First-principles data

At the r2SCAN meta-GGA level, AuGeNbO5 [P3, #143] shows a unit cell volume of 287.0 Å³ and a number of formula units Z of 3.
At the r2SCAN meta-GGA level, RuPtCuSi [F-43m, #216] shows a cell volume of 205.1 Å³ and a number of formula units Z of 4.
At the SevenNet-0 (machine-learned potential) level, W2MoB2 [P4/mbm] shows a unit cell volume (Z = 2) of 116.4 Å³.
According to r²SCAN+D3(BJ), Ca6HfO8 [Fm-3m, #225] has a cell volume V (60 atoms) of 854.7 Å³.